Computed values

Within r2SCAN+rVV10, CsSb2 (C2/m) is found to have an energy above hull of 0.0 meV/atom, a cohesive energy of 2.57 eV/atom, a density of 4.84 g/cm³ and a formation energy with spin-orbit coupling of -0.452 eV/atom.
Cs2VBr5Cl (Fmm2) was studied in r2SCAN+U+rVV10, where its energy above hull equals 8 meV/atom and its density equals 4.30 g/cm³.
Within r2SCAN+rVV10, Sr2Hf3S8 (C2/m) is found to have an energy above hull of 33 meV/atom, a cohesive energy of 5.75 eV/atom, a density of 4.90 g/cm³ and a formation energy with spin-orbit coupling of -2.014 eV/atom.
Within r2SCAN+U, K2CoSi4O10 (P-1) is found to have an energy above hull of 0.0 meV/atom and a density of 2.80 g/cm³.
Within r2SCAN meta-GGA, Ir2Cd3H12 (P1) is found to have an energy above hull of 0.0 meV/atom, a cohesive energy of 2.77 eV/atom, a density of 7.08 g/cm³ and a formation energy with spin-orbit coupling of -0.096 eV/atom.
Within r2SCAN meta-GGA, CaSeO4 (Cmce) is found to have an energy above hull of 0.0 meV/atom, a cohesive energy of 4.48 eV/atom and a density of 3.67 g/cm³. Measurements on CaSeO4 (tetragonal, I41/a) find a density of 3.93 g/cm³.
SrMg14VO16 (Pmmm) was studied in r2SCAN+U, where its energy above hull equals 112 meV/atom and its density equals 3.82 g/cm³.
Within r2SCAN meta-GGA, NaBi5Ta4O18 (Cm) is found to have an energy above hull of 0.0 meV/atom, a cohesive energy of 5.72 eV/atom, a density of 9.12 g/cm³ and a formation energy with spin-orbit coupling of -2.225 eV/atom.
Cu3Zn3(AsO4)4 (P21/c) was studied in r2SCAN+U, where its energy above hull equals 25 meV/atom and its density equals 5.01 g/cm³.
CsYO2 (P63/mmc) was studied in r2SCAN meta-GGA, where its energy above hull equals 0.0 meV/atom, its cohesive energy equals 5.51 eV/atom and its density equals 5.71 g/cm³.
Ba2HoInSe5 (Cmc21) was studied in r2SCAN+rVV10 (remark: 4f levels left out), where its energy above hull equals 0.0 meV/atom and its density equals 5.93 g/cm³.
C4H8Br2CdN8 (P21/c) was studied in r2SCAN+rVV10, where its energy above hull equals 95 meV/atom, its cohesive energy equals 4.27 eV/atom and its density equals 2.66 g/cm³.
Within r2SCAN+rVV10, α-HfNBr is found to have an energy above hull of 22 meV/atom, a cohesive energy of 6.25 eV/atom, a density of 7.18 g/cm³ and a formation energy with spin-orbit coupling of -1.921 eV/atom.
ScOBr (Pmmn) was studied in r2SCAN+rVV10, where its energy above hull equals 0.0 meV/atom, its cohesive energy equals 5.93 eV/atom and its density equals 3.87 g/cm³.
Sr3Al2PuO9 (P-3m1) was studied in r2SCAN meta-GGA, where its energy above hull equals 51 meV/atom, its cohesive energy equals 5.90 eV/atom, its density equals 6.43 g/cm³ and its formation energy with spin-orbit coupling equals -3.167 eV/atom.
K3LaBi2Te6 (C2/m) was studied in r2SCAN+rVV10, where its energy above hull equals 7 meV/atom, its cohesive energy equals 3.32 eV/atom, its density equals 5.37 g/cm³ and its formation energy with spin-orbit coupling equals -1.014 eV/atom.
Within r2SCAN+rVV10, K2SeBr6 (P4/mnc) is found to have an energy above hull of 0.0 meV/atom, a cohesive energy of 2.51 eV/atom and a density of 3.83 g/cm³.
RbTlSr2I6 (R3) was studied in r2SCAN+rVV10, where its energy above hull equals 53 meV/atom, its cohesive energy equals 3.20 eV/atom, its density equals 4.27 g/cm³ and its formation energy with spin-orbit coupling equals -1.590 eV/atom.
Within r2SCAN meta-GGA, SbOCl (P21/c) is found to have an energy above hull of 0.0 meV/atom, a cohesive energy of 3.52 eV/atom, a density of 4.17 g/cm³ and a formation energy with spin-orbit coupling of -1.277 eV/atom. In the lab, it shows a density of 4.31 g/cm³ (directly measured density) and a formation enthalpy of -374 kJ/mol (298.15 K).
Within r2SCAN meta-GGA, KTP-type KSnO(PO4) is found to have an energy above hull of 0.0 meV/atom, a cohesive energy of 4.99 eV/atom, a density of 3.83 g/cm³ and a formation energy with spin-orbit coupling of -2.273 eV/atom.
Fe2B2O5 (P1) was studied in r2SCAN+U, where its energy above hull equals 65 meV/atom and its density equals 3.75 g/cm³.
C10H13Cl2N3O4 (P-1) was studied in r2SCAN+rVV10, where its energy above hull equals 228 meV/atom, its cohesive energy equals 4.65 eV/atom and its density equals 1.67 g/cm³.
Within r2SCAN meta-GGA, LiNbAs2O7 (P1) is found to have an energy above hull of 50 meV/atom, a cohesive energy of 5.01 eV/atom and a density of 4.13 g/cm³.
Cu2FeSiS4 (I-42m) was studied in r2SCAN meta-GGA, where its energy above hull equals 0.0 meV/atom, its cohesive energy equals 4.20 eV/atom and its density equals 3.95 g/cm³. As measured, Cu2FeSiS4 (orthorhombic, Pmn21) has a density of 3.85 g/cm³ (calculated from X-ray cell).
ErCrTeO6 (P-31c) was studied in r2SCAN+U (remark: 4f levels left out), where its energy above hull equals 0.0 meV/atom, its density equals 6.78 g/cm³, its net moment without 4f moments equals 0.00 μB per formula unit and its formation energy with spin-orbit coupling equals -2.418 eV/atom.
Rb3Ca2RhO6 (C2/m) was studied in r2SCAN meta-GGA, where its energy above hull equals 35 meV/atom, its cohesive energy equals 4.27 eV/atom and its density equals 4.73 g/cm³.
K2LiScCl6 (P21/c) was studied in r2SCAN+rVV10, where its energy above hull equals 0.0 meV/atom, its cohesive energy equals 3.95 eV/atom and its density equals 2.36 g/cm³.
Sc2(SeO3)3 (P63/m) was studied in r2SCAN meta-GGA, where its energy above hull equals 0.0 meV/atom, its cohesive energy equals 4.88 eV/atom and its density equals 3.51 g/cm³.
LaMnSe3 (P21/c) was studied in r2SCAN+rVV10, where its energy above hull equals 105 meV/atom, its cohesive energy equals 4.65 eV/atom and its density equals 5.40 g/cm³.
BaGd2NiO5 (Immm) was studied in r2SCAN+U, where its energy above hull equals 0.0 meV/atom and its density equals 7.73 g/cm³.
EuTmCuS3 (Cmcm) was studied in r2SCAN meta-GGA (remark: 4f levels left out), where its energy above hull equals 0.0 meV/atom, its density equals 6.42 g/cm³ and its net moment without the 4f moments of Tm equals 7 μB per formula unit.
Within r2SCAN+rVV10, Rb3AlSe3 (C2/m) is found to have an energy above hull of 0.0 meV/atom, a cohesive energy of 3.44 eV/atom and a density of 3.58 g/cm³.